Simulation summary

YMnCuGe2 (I-4m2) | r2SCAN meta-GGA | states at the Fermi level: 0.42 per eV per atom
Zr5Te (C2/m) | r2SCAN meta-GGA | states at the Fermi level: 0.93 per eV per atom